a learned potential, harmonic, on a structure that the potential relaxed and DFT didn't predicts that Ba2SrIr2O9 [P63/mmc] has an ω_upper/ω_lower of the lowest phonon gap (MLIP, 1 if none) of 1.1, a zero-point vibrational energy (ZPVE) from a machine-learning interatomic potential of 58.3 meV per atom and a vibrational entropy at 298 K from a machine-learning potential of 343 J/(mol K).
PET-MAD, harmonic, on a structure that the potential relaxed and DFT didn't predicts that CuGa3O5 [P21/m] has an ω_upper/ω_lower of the lowest phonon gap (MLIP, 1 if none) of 1, a zero-point vibrational energy (ZPVE) from a machine-learning interatomic potential of 68.6 meV per atom and a vibrational entropy at 298 K from a machine-learning potential of 171.0 J/(mol K).
PET-OMat, harmonic, on a structure that the potential relaxed and DFT didn't predicts that PmScSiO5 [P-1] has an ω_upper/ω_lower of the lowest phonon gap (MLIP, 1 if none) of 1.12, a zero-point vibrational energy (ZPVE) from a machine-learning interatomic potential of 73.9 meV per atom and a vibrational entropy at 298 K from a machine-learning potential of 148.0 J/(mol K).
PET-MAD, harmonic, on a structure that the potential relaxed and DFT didn't gives InWN3 [C2/m] an ω_upper/ω_lower of the lowest phonon gap (MLIP, 1 if none) of 1.13, a zero-point vibrational energy (ZPVE) from a machine-learning interatomic potential of 69.8 meV per atom and a vibrational entropy at 298 K from a machine-learning potential of 105.0 J/(mol K).
a learned potential, harmonic, on a structure that the potential relaxed and DFT didn't predicts that InAlTe3 [Cc] has an ω_upper/ω_lower of the lowest phonon gap (MLIP, 1 if none) of 1.17, a zero-point vibrational energy (ZPVE) from a machine-learning interatomic potential of 26.2 meV per atom and a vibrational entropy at 298 K from a machine-learning potential of 208.0 J/(mol K).
a learned potential, harmonic, on a structure that the potential relaxed and DFT didn't predicts that FeCd11As24 [C222] has an ω_upper/ω_lower of the lowest phonon gap (MLIP, 1 if none) of 1, a zero-point vibrational energy (ZPVE) from a machine-learning interatomic potential of 27.5 meV per atom and a vibrational entropy at 298 K from a machine-learning potential of 1379 J/(mol K).
PET-MAD, harmonic, on a structure that the potential relaxed and DFT didn't predicts that MoGa2Si [C2/c] has an ω_upper/ω_lower of the lowest phonon gap (MLIP, 1 if none) of 1, a zero-point vibrational energy (ZPVE) from a machine-learning interatomic potential of 37.6 meV per atom and a vibrational entropy at 298 K from a machine-learning potential of 123.6 J/(mol K).
a learned potential, harmonic, on a structure that the potential relaxed and DFT didn't predicts that Ag2SiSeS2 [Cmc21] (element: Ag) has an ω_upper/ω_lower of the lowest phonon gap (MLIP, 1 if none) of 1.12, a zero-point vibrational energy (ZPVE) from a machine-learning interatomic potential of 37.5 meV per atom, a vibrational entropy at 298 K from a machine-learning potential of 219.6 J/(mol K), a MLIP-predicted mean silver phonon frequency of 70 cm^-1 and an rms displacement of Ag along one axis at 298 K from a machine-learned potential of 0.211 Å.
a learned potential, harmonic, on a structure that the potential relaxed and DFT didn't predicts that Sc5Hf3N8 [R-3m] has an ω_upper/ω_lower of the lowest phonon gap (MLIP, 1 if none) of 1.2, a zero-point vibrational energy (ZPVE) from a machine-learning interatomic potential of 69.9 meV per atom and a vibrational entropy at 298 K from a machine-learning potential of 262 J/(mol K).
PET-OMat, harmonic, on a structure that the potential relaxed and DFT didn't gives YPtCrO5 [P212121] an ω_upper/ω_lower of the lowest phonon gap (MLIP, 1 if none) of 1.02, a zero-point vibrational energy (ZPVE) from a machine-learning interatomic potential of 68.9 meV per atom and a vibrational entropy at 298 K from a machine-learning potential of 142.4 J/(mol K).
a learned potential, harmonic, on a structure that the potential relaxed and DFT didn't predicts that SrNi7 [P-3] (element: Sr) has an ω_upper/ω_lower of the lowest phonon gap (MLIP, 1 if none) of 1, a zero-point vibrational energy (ZPVE) from a machine-learning interatomic potential of 34.7 meV per atom, a vibrational entropy at 298 K from a machine-learning potential of 247.2 J/(mol K) and a MLIP-predicted mean strontium phonon frequency of 78 cm^-1.
PET-MAD, harmonic, on a structure that the potential relaxed and DFT didn't predicts that MoCu3 [P3] has an ω_upper/ω_lower of the lowest phonon gap (MLIP, 1 if none) of 1.15, a zero-point vibrational energy (ZPVE) from a machine-learning interatomic potential of 30.3 meV per atom and a vibrational entropy at 298 K from a machine-learning potential of 132.4 J/(mol K).
a learned potential, harmonic, on a structure that the potential relaxed and DFT didn't gives Ga2Al8As5P5 [P1] an ω_upper/ω_lower of the lowest phonon gap (MLIP, 1 if none) of 1.08, a zero-point vibrational energy (ZPVE) from a machine-learning interatomic potential of 49.5 meV per atom and a vibrational entropy at 298 K from a machine-learning potential of 488 J/(mol K).
PET-MAD, harmonic, on a structure that the potential relaxed and DFT didn't gives Hf2SiN4 [Pnma] an ω_upper/ω_lower of the lowest phonon gap (MLIP, 1 if none) of 1.03, a zero-point vibrational energy (ZPVE) from a machine-learning interatomic potential of 81.3 meV per atom and a vibrational entropy at 298 K from a machine-learning potential of 116.9 J/(mol K).
PET-MAD, harmonic, on a structure that the potential relaxed and DFT didn't predicts that Li5N [C2/c] has an ω_upper/ω_lower of the lowest phonon gap (MLIP, 1 if none) of 1.03, a zero-point vibrational energy (ZPVE) from a machine-learning interatomic potential of 63.9 meV per atom and a vibrational entropy at 298 K from a machine-learning potential of 111.6 J/(mol K).
a learned potential, harmonic, on a structure that the potential relaxed and DFT didn't predicts that Ho2O2(CN2) [P-3m1] has an ω_upper/ω_lower of the lowest phonon gap (MLIP, 1 if none) of 1.14, a zero-point vibrational energy (ZPVE) from a machine-learning interatomic potential of 83.7 meV per atom and a vibrational entropy at 298 K from a machine-learning potential of 138.6 J/(mol K).